* Y2RuO6 (No. 15): r2SCAN+rVV10 site magnetic moment (max.) 0.85 Bohr magnetons, magnetisation μ_0M 0.00 T, energy gain of the FM state over the most stable alternative spin configuration -13 meV per magnetic atom
* Cs2Li2TiTe4 (No. 21): r2SCAN+rVV10 energy separation between the two highest valence bands 0.73 eV
* SrGeN2 (P21/c): HSE06 cell volume per atom 15.2 Å³/atom
* CaPd4Ga8 (No. 139): r²SCAN Re(ε) at 633 nm -4.5, imaginary part of the dielectric function at 633 nm 25